Computed values

At the PBEsol+U+V level, orthorhombic Mo2O3 (molybdenum(III) oxide) (No. 60) (element: Mo) shows a mean U by linear response of 4.53 eV, a mean V to the ligands by linear response of 0.90 eV and a d share of the valence-band top by PBEsol+U+V of 65 %.